1. WMoS4 [Cmm2]: PET-MAD-S 1.6+D3(BJ) (machine-learned potential) unit cell volume (12 atoms) 214.3 Å³
2. PbGeS2 [P4/mmm]: PET-OMat-S (machine-learned potential) unit cell volume (4 atoms) 95.88 Å³
3. InAl2P3 [Cmc21]: r²SCAN unit cell volume 529.2 Å³, number of atoms in the cell 24, volume per atom 22.05 Å³
4. CuZnO2 [P-4m2]: LDA unit cell volume (8 atoms) 87.63 Å³